First-principles data

Sc4PdCu2Ag (R-3m)
functional: r2SCAN meta-GGA
bulk modulus B0: 100 GPa